| Crystal | Space group | Theory | Result |
|---|---|---|---|
| NaSnN | No. 186 | DFT-r2SCAN | cell volume 104.5 Å³; number of atoms in the cell 6 |
| Cd$_{2}$Zn$_{2}$TeSe$_{3}$ | No. 5 | r2SCAN+rVV10 | cell volume 426.4 Å³; number of formula units Z 2 |
| Na$_{3}$AgI$_{3}$Br | No. 221 | DFT-r2SCAN | cell volume (8 atoms) 244.3 Å³ |
| ordered Mo$_{0.75}$W$_{0.25}$ | No. 225 | LAK | cell volume (16 atoms) 262.1 Å³; volume per atom 16.38 Å³ |
| YInGe$_{2}$O$_{7}$ | No. 5 | PET-OMAD-S (machine-learned potential) | cell volume 294.7 Å³; number of formula units Z 2 |
| AlB2-type ZrB$_{2}$ | - | MS2 | cell volume (3 atoms) 30.51 Å³; volume per atom 10.17 Å³ |
| LuAlSi | Cmcm | DFT-PBEsol | cell volume 216.5 Å³; number of formula units Z 4 |
| w-BAs | - | PBEsol+D3(BJ) | cell volume (4 atoms) 53.32 Å³; volume per atom 13.33 Å³ |
| CuAgP$_{4}$ | No. 2 | DFT-r2SCAN | cell volume (12 atoms) 208.7 Å³; volume per atom 17.39 Å³ |
| Mg$_{2}$Cd$_{3}$Te$_{5}$ | No. 44 | MACE-MPA-0 (machine-learned potential) | cell volume 718.8 Å³; number of formula units Z 2 |
| Pt$_{2}$Co$_{2}$SiPd$_{3}$ | No. 6 | PET-OMat-S (machine-learned potential) | cell volume (Z = 1) 112.2 Å³; volume per atom 14.03 Å³ |
| IrSn | No. 63 | HISS | cell volume (8 atoms) 151.8 Å³; volume per atom 18.98 Å³ |
| MoSSe | No. 186 | PBE+D3(BJ) | cell volume 110.3 Å³; number of atoms in the cell 6; volume per atom 18.38 Å³ |
| LaCoGe | No. 189 | DFT-r2SCAN | cell volume 193.8 Å³; number of formula units Z 3 |
| Al$_{2}$CO | No. 115 | MACE-MPA-0 (machine-learned potential) | cell volume (4 atoms) 45.12 Å³ |
| ScTi$_{2}$Sn | No. 63 | DFT-r2SCAN | cell volume 328.5 Å³; number of atoms in the cell 16 |
| SrCa$_{26}$(O$_{2}$)$_{27}$ | No. 139 | DFT-r2SCAN | cell volume (162 atoms) 1954 Å³; volume per atom 12.06 Å³ |
| ordered CdSe$_{0.5}$Te$_{0.5}$ | No. 160 | DFT (LDA) | cell volume (hexagonal axes) 365.7 Å³; number of atoms in the cell 12; volume per atom 30.47 Å³ |
| Mg$_{3}$ZrAg$_{4}$ | No. 123 | SOGGA | cell volume 145.3 Å³; number of atoms in the cell 8; volume per atom 18.16 Å³ |
| KTlSe$_{2}$ | No. 140 | DFT-r2SCAN | cell volume 473.3 Å³; number of atoms in the cell 16 |
| Sc$_{2}$O$_{2}$Se | No. 164 | PET-MAD-S 1.6 (machine-learned potential) | cell volume 71.68 Å³; number of formula units Z 1; volume per atom 14.34 Å³ |
| Cs$_{2}$Cd$_{2}$SPo$_{2}$ | No. 12 | PET-MAD-S 1.6 (machine-learned potential) | cell volume 549.1 Å³; number of atoms in the cell 14 |
| Ba$_{2}$Ca$_{2}$Sn$_{2}$AsP$_{3}$ | No. 8 | DFT-HSE06 | cell volume 579.2 Å³; number of formula units Z 2; volume per atom 28.96 Å³ |
| SrHfO$_{3}$ | No. 74 | SevenNet-l3i5 (machine-learned potential) | cell volume (Z = 4) 278.3 Å³ |